Q: What does r2SCAN+rVV10 give for monoclinic Cs3ThNp2Se6 [No. 12]?
A: The cesium 5p occupation number per atom is 6.0, the barycentre of the filled part of the Cs 5p band referenced to the Fermi energy is -10.56 eV, the thorium 6d occupation number per atom is 2.4, the thorium 5f occupation number per atom is 0.6, the barycentre of the filled part of the Th 5f band referenced to the Fermi energy is -3.26 eV and the neptunium 6d occupation number per atom is 2.0.

Q: What does r2SCAN+rVV10 give for monoclinic LiTlHgTe2 [No. 12]?
A: The thallium 6s occupation number per atom is 1.9, the occupied Tl 6s band center relative to the valence band maximum is -4.86 eV, the thallium 6p occupation number per atom is 1.1, the mercury 5d occupation number per atom is 9.9, the occupied Hg 5d band center relative to the valence band maximum is -6.80 eV and the tellurium 5s occupation number per atom is 1.8.

Task: estimate the DFT-r2SCAN result for CaTiPt2Ga2 [P-3m1].
Answer: gallium 4p occupation number per atom 2.6 and barycentre of the filled part of the Ga 4p band referenced to the Fermi energy -2.88 eV

Q: What does DFT-r2SCAN give for orthorhombic La2Ir2CuSi3 [No. 38]?
A: The copper 3d occupation number per atom is 9.7, the barycentre of the filled part of the Cu 3d band referenced to the Fermi energy is -3.56 eV, the silicon 3p occupation number per atom is 2.9 and the barycentre of the filled part of the Si 3p band referenced to the Fermi energy is -3.52 eV.

Q: What does DFT-r2SCAN give for orthorhombic LaMo2B6 [No. 71]?
A: The boron 2p occupation number per atom is 2.4 and the barycentre of the filled part of the B 2p band referenced to the Fermi energy is -4.76 eV.

Task: estimate the DFT-r2SCAN result for monoclinic Rb3K2TlF6 [No. 12].
Answer: rubidium 4p occupation number per atom 6.0, occupied Rb 4p band center relative to the valence band maximum -8.82 eV, potassium 3p occupation number per atom 6.0, occupied K 3p band center relative to the valence band maximum -11.31 eV, thallium 6s occupation number per atom 1.8 and occupied Tl 6s band center relative to the valence band maximum -2.59 eV

Q: What does DFT-r2SCAN give for CaTcIrSi2 [I-4m2]?
A: The technetium 4d occupation number per atom is 6.6, the barycentre of the filled part of the Tc 4d band referenced to the Fermi energy is -2.05 eV, the iridium 5d occupation number per atom is 8.2, the barycentre of the filled part of the Ir 5d band referenced to the Fermi energy is -3.17 eV, the silicon 3p occupation number per atom is 3.0 and the barycentre of the filled part of the Si 3p band referenced to the Fermi energy is -3.64 eV.

Q: What does DFT-r2SCAN give for tetragonal MnPd7As2Te2 [No. 139]?
A: The arsenic 4p occupation number per atom is 3.4, the barycentre of the filled part of the As 4p band referenced to the Fermi energy is -3.82 eV, the tellurium 5s occupation number per atom is 1.8, the barycentre of the filled part of the Te 5s band referenced to the Fermi energy is -11.61 eV, the tellurium 5p occupation number per atom is 4.1 and the barycentre of the filled part of the Te 5p band referenced to the Fermi energy is -3.41 eV.

Task: estimate the DFT-r2SCAN result for tetragonal Zr4RhZn [No. 123].
Answer: zirconium 4d occupation number per atom 3.1, barycentre of the filled part of the Zr 4d band referenced to the Fermi energy -1.66 eV, rhodium 4d occupation number per atom 8.4, barycentre of the filled part of the Rh 4d band referenced to the Fermi energy -2.98 eV, zinc 3d occupation number per atom 9.9 and barycentre of the filled part of the Zn 3d band referenced to the Fermi energy -7.28 eV

Q: What does DFT-r2SCAN give for orthorhombic Mg3RhSn [No. 63]?
A: The rhodium 4d occupation number per atom is 8.8, the barycentre of the filled part of the Rh 4d band referenced to the Fermi energy is -2.47 eV, the tin 5s occupation number per atom is 1.7, the barycentre of the filled part of the Sn 5s band referenced to the Fermi energy is -7.85 eV, the tin 5p occupation number per atom is 3.7 and the barycentre of the filled part of the Sn 5p band referenced to the Fermi energy is -3.01 eV.

Q: What does DFT-r2SCAN give for orthorhombic LaNiIn3 [No. 62]?
A: The lanthanum 5d occupation number per atom is 2.2, the barycentre of the filled part of the La 5d band referenced to the Fermi energy is -1.91 eV, the lanthanum 4f occupation number per atom is 0.1, the barycentre of the filled part of the La 4f band referenced to the Fermi energy is -1.24 eV, the nickel 3d occupation number per atom is 8.9 and the barycentre of the filled part of the Ni 3d band referenced to the Fermi energy is -1.65 eV.

Task: estimate the DFT-r2SCAN result for tetragonal Zr4FeZn3 [No. 123].
Answer: zirconium 4d occupation number per atom 3.4, barycentre of the filled part of the Zr 4d band referenced to the Fermi energy -1.83 eV, iron 3d occupation number per atom 6.9, barycentre of the filled part of the Fe 3d band referenced to the Fermi energy -1.80 eV, zinc 3d occupation number per atom 9.9 and barycentre of the filled part of the Zn 3d band referenced to the Fermi energy -7.28 eV

Task: estimate the r2SCAN+rVV10 result for tetragonal La5AuTe4 [No. 87].
Answer: tellurium 5s occupation number per atom 1.6, barycentre of the filled part of the Te 5s band referenced to the Fermi energy -12.02 eV, tellurium 5p occupation number per atom 4.4 and barycentre of the filled part of the Te 5p band referenced to the Fermi energy -3.75 eV

Q: What does DFT-r2SCAN give for tetragonal TiNbMnFe [No. 99]?
A: The titanium 3d occupation number per atom is 2.9, the barycentre of the filled part of the Ti 3d band referenced to the Fermi energy is -1.91 eV, the niobium 4d occupation number per atom is 4.3, the barycentre of the filled part of the Nb 4d band referenced to the Fermi energy is -2.69 eV, the manganese 3d occupation number per atom is 6.0 and the barycentre of the filled part of the Mn 3d band referenced to the Fermi energy is -1.57 eV.

Q: What does DFT-r2SCAN give for orthorhombic ordered Ba0.75Sr0.25Sn3 [No. 25]?
A: The barium 5p occupation number per atom is 6.0, the barycentre of the filled part of the Ba 5p band referenced to the Fermi energy is -14.11 eV, the tin 5s occupation number per atom is 1.7, the barycentre of the filled part of the Sn 5s band referenced to the Fermi energy is -6.83 eV, the tin 5p occupation number per atom is 2.8 and the barycentre of the filled part of the Sn 5p band referenced to the Fermi energy is -2.70 eV.

Q: What does r2SCAN+rVV10 give for triclinic C18H13Cl2NO2 [No. 2]?
A: The carbon 2p occupation number per atom is 2.7, the occupied C 2p band center relative to the valence band maximum is -4.74 eV, the hydrogen 1s occupation number per atom is 0.7, the occupied H 1s band center relative to the valence band maximum is -5.30 eV, the oxygen 2p occupation number per atom is 4.5 and the occupied O 2p band center relative to the valence band maximum is -3.99 eV.